Q: What does r2SCAN give for In3AuCa4 (P4/mmm, #123)?
A: The cell volume (Z = 1) is 215.9 Å³ and the volume per atom is 26.99 Å³.

Task: estimate the r2SCAN result for W3SiN5 (P-62m, #189).
Answer: cell volume 223.7 Å³, number of formula units Z 2 and volume per atom 12.43 Å³

Q: What does PET-OMAD-S+D3(BJ) (machine-learned potential) give for 3R-MoSSe (R3m)?
A: The cell volume (hexagonal axes, Z = 3) is 155.9 Å³.

Q: What does r2SCAN+rVV10 give for RePCl9 (P-1)?
A: The cell volume (22 atoms) is 544.9 Å³ and the volume per atom is 24.77 Å³.